First-principles data

Calculations on NbTi₂ZrHfN₅ (#44) with DFT (PBEsol) yield a cell volume V (Z = 2) of 210.5 Å³.
With r2SCAN meta-GGA, we obtain for Y2Pd2Al (C2/c) a cell volume V of 417.0 Å³, a number of atoms in the cell of 20 and a volume per atom of 20.85 Å³.
Calculations on Mg2Al3GaO8 (Cm) with r2SCAN meta-GGA yield a cell volume V of 244.5 Å³ and a number of formula units Z of 2.
With r²SCAN+rVV10, we obtain for Ga₃YTe₆ (#163) a cell volume V (Z = 2) of 800.6 Å³.
Calculations on cubic perovskite potassium tin triiodide (#221) with DFT (PBE) yield a cell volume V of 246.1 Å³ and a number of formula units Z of 1.
Calculations on CuC₂N₂S₂ (#12) with r²SCAN+rVV10 yield a cell volume V (Z = 2) of 229.6 Å³.
Calculations on Rh₂AlFeO₆ (#187) with r²SCAN+U yield a cell volume V of 103.5 Å³ and a number of atoms in the cell of 10.
With HSE06 hybrid DFT, we obtain for InMgBa₄ (#123) a cell volume V (Z = 1) of 297.4 Å³.
Calculations on ZnMg₇ (#187) with SevenNet-0 (machine-learned potential) yield a cell volume V of 173.7 Å³ and a number of atoms in the cell of 8.
With r²SCAN+D3(BJ), we obtain for C₅FeO₅ (#15) a cell volume V (44 atoms) of 661.7 Å³.
Calculations on Cu₃Mg₂As (#166) with MACE-MPA-0 (machine-learned potential) yield a cell volume V (hexagonal axes, Z = 3) of 278.5 Å³ and a volume per atom of 15.47 Å³.
Calculations on Ir₅MoNb₄ (#123) with r2SCAN meta-GGA yield a cell volume V (Z = 1) of 156.1 Å³.